formula & space group & method & smallest principal value of the lattice thermal conductivity tensor at room temperature from the Boltzmann transport equation with r²SCAN [W/(m·K)] & Wigner coherence term as a fraction of the total lattice thermal conductivity at room temperature (r2SCAN, Boltzmann transport) [%] & r2SCAN Boltzmann-equation mean phonon linewidth relative to frequency at room temperature [%] & lattice thermal conductivity anisotropy ratio κ_max/κ_min at room temperature (BTE, r2SCAN) & MFP below which phonons contribute 50% of κ_lat at room temperature (r²SCAN, BTE) [nm] & average lattice thermal conductivity κ_L at room temperature without isotope scattering (Boltzmann transport equation, r2SCAN) [W/(m·K)] \\
\hline
RbYTe2 & P63/mmc & r²SCAN+rVV10 & 1.97 & 3 & 1.4 & 1.57 & 15.7 & 2.75 \\
AcCl3 & P6_3/m & r²SCAN+rVV10 & 2.07 & 5 & 2.0 & 1.89 & 30.0 & 2.70 \\